r²SCAN+U gives CrSeO$_{4}$F in P4/n, tetragonal a M$_{tot}$ per f.u. of 0.00 μ_B.
DFT (r2SCAN) gives Be$_{4}$CoMn in F$\bar{4}$3m, cubic a magnetic moment per formula unit of 4.20 μB.
DFT (r2SCAN) gives SnBiBaF$_{7}$ in Pca2$_{1}$, orthorhombic a net moment per formula unit of 0.00 μB.
DFT (PBEsol) predicts that InRhTh in P$\bar{6}$2m, hexagonal has a net magnetic moment of 0.00 μB per formula unit.
DFT (r2SCAN) predicts that Np$_{3}$PtTl$_{2}$O$_{12}$ in R$\bar{3}$m, rhombohedral has a magnetic moment of 1.00 μB per formula unit.
DFT (r2SCAN) gives Cu2ZnCl4 in I-42m a magnetic moment of 0.00 μB/formula unit.
r²SCAN+U predicts that PbFe3(PO4)(SO4)(OH)6 in R3m has a net moment per formula unit of 0.00 μB.
r²SCAN+rVV10 gives IrTbSe$_{3}$ in Cmcm, orthorhombic (remark: 4f moments left out) a magnetic moment of 0.00 μB per formula unit.